Li2AuBi intermetallic [F-43m, #216] by GGA-PBE => cell volume V (16 atoms) 314.1 Å³
In3AlP4 (indium aluminum phosphide) [Pmm2, #25] by GGA-PBE => cell volume V 199.0 Å³, number of atoms in the cell 8
Mn2CuIn3 intermetallic [P4/mmm, #123] by MACE-MPA-0 (machine-learned potential) => cell volume V 107.1 Å³, number of atoms in the cell 6, volume per atom 17.84 Å³
Cs2Au2Sb (cesium gold antimonide) [P-3m1, #164] by r²SCAN => cell volume V 397.6 Å³, number of formula units Z 2
Zr3Ir6FeCo2 [C2/m] by HSE (remark: not the ground state; doubtful: the cell isn't fully relaxed) => cell volume V (Z = 2) 368.3 Å³
Cs3Bi2Br9 [P-3m1] by r2SCAN0 => cell volume V (Z = 1) 552.4 Å³, volume per atom 39.46 Å³
Re3Ir [P63/mmc] by r²SCAN => cell volume V 116.0 Å³, number of formula units Z 2, volume per atom 14.50 Å³
CdZn4O5 [R3m] by PBEsol+D3(BJ) => cell volume V (hexagonal axes) 371.7 Å³, number of formula units Z 3, volume per atom 12.39 Å³
ScAgGe (scandium silver germanide) [P63mc, #186] by BEEF-vdW => cell volume V 116.3 Å³, number of formula units Z 2
Sc2YGaN4 (scandium yttrium gallium nitride) [R3m, #160] by GGA-PBEsol => cell volume V (hexagonal axes, 24 atoms) 275.3 Å³
K5AuO2Se [P4/mmm] by SCAN+rVV10 => cell volume V 248.6 Å³, number of atoms in the cell 9, volume per atom 27.62 Å³
MgZnSn2O6 (magnesium zinc tin oxide) [R3, #146] by r²SCAN => cell volume V (hexagonal axes) 340.4 Å³, number of formula units Z 3
TiSi3C4 [P-4m2, #115] by GGA-PBEsol => cell volume V (8 atoms) 87.75 Å³, volume per atom 10.97 Å³
Ga3Sb2 (gallium antimonide) [P-3m1, #164] by GGA-PBEsol => cell volume V (5 atoms) 122.2 Å³, volume per atom 24.45 Å³
stibnite Sb2S3 [Pnma] by HSE06+D3 => cell volume V (Z = 4) 492.6 Å³, volume per atom 24.63 Å³
HgPbO3 (mercury lead oxide) [R3c, #161] by TM => cell volume V (hexagonal axes) 427.4 Å³, number of formula units Z 6, volume per atom 14.25 Å³